First-principles data

- wurtz-kesterite Ag2CdSnS4: r2SCAN with spin–orbit coupling (remark: The undoped crystal's own electrons and holes change the coefficient by 10 μV/K or more up to 10¹⁸ per cm³ at 900 K, and the second set's often at heavier doping and lower temperature too. Those values hang on the gap, and on giving electrons and holes the same relaxation time. r2SCAN usually makes a gap too narrow. HSE06 gives these bands a gap of 1.59 eV) undoped Seebeck coefficient (best conducting, 600 K) -631 μV/K, undoped Seebeck coefficient (best conducting, 900 K) -415 μV/K, undoped Seebeck coefficient (second, 600 K) -613 μV/K, undoped Seebeck coefficient (second, 900 K) -423 μV/K, undoped Seebeck coefficient (third, 600 K) -638 μV/K, undoped Seebeck coefficient (third, 900 K) -432 μV/K
- Cd2Si2As3P (C2): r2SCAN with spin–orbit coupling undoped Seebeck coefficient (900 K) -294 μV/K
- Ag2CdGeS4 (I-42m): r2SCAN with spin–orbit coupling (remark: The undoped crystal's own electrons and holes change the coefficient by 10 μV/K or more up to 10¹⁸ per cm³ at 900 K, and the second set's often at heavier doping and lower temperature too. Those values hang on the gap, and on giving electrons and holes the same relaxation time. r2SCAN usually makes a gap too narrow. HSE06 gives these bands a gap of 1.63 eV) undoped Seebeck coefficient (600 K) -581 μV/K, undoped Seebeck coefficient (900 K) -393 μV/K
- Ba2SiTe4 (P2_1/m): HSE06 with spin–orbit coupling undoped Seebeck coefficient (best conducting, 900 K) 337 μV/K, undoped Seebeck coefficient (second, 900 K) -640 μV/K, undoped Seebeck coefficient (third, 900 K) 567 μV/K
- AgCu2SbS4 (I-42m): r2SCAN with spin–orbit coupling (remark: The undoped crystal's own electrons and holes change the coefficient by 10 μV/K or more up to 10¹⁹ per cm³ at 300 K, up to 10²⁰ at 600 K and up to 10²⁰ at 900 K, and the second set's often at heavier doping and lower temperature too. Those values, of which some even have their sign reversed, hang on the gap, and on giving electrons and holes the same relaxation time. r2SCAN usually makes a gap too narrow. HSE06 gives these bands a gap of 0.72 eV) undoped Seebeck coefficient (300 K) -55 μV/K, undoped Seebeck coefficient (600 K) -40 μV/K, undoped Seebeck coefficient (900 K) -6 μV/K
- InAl4Sb5 (Imm2): r2SCAN with spin–orbit coupling undoped Seebeck coefficient (600 K) -126 μV/K, undoped Seebeck coefficient (900 K) -138 μV/K
- CaSn5Te6 (C2/m): r2SCAN with spin–orbit coupling (remark: The undoped crystal's own electrons and holes change the coefficient by 10 μV/K or more up to 10¹⁸ per cm³ at 600 K and up to 10¹⁹ at 900 K, and the second set's often at heavier doping and lower temperature too. Those values hang on the gap, and on giving electrons and holes the same relaxation time. r2SCAN usually makes a gap too narrow. HSE06 gives these bands a gap of 0.51 eV) undoped Seebeck coefficient (third, 300 K) 22 μV/K, undoped Seebeck coefficient (third, 600 K) -11 μV/K, undoped Seebeck coefficient (third, 900 K) 102 μV/K
- MgZnSi2As4 (I-4): r2SCAN with spin–orbit coupling undoped Seebeck coefficient (a, 900 K) -339 μV/K, undoped Seebeck coefficient (c, 900 K) -152 μV/K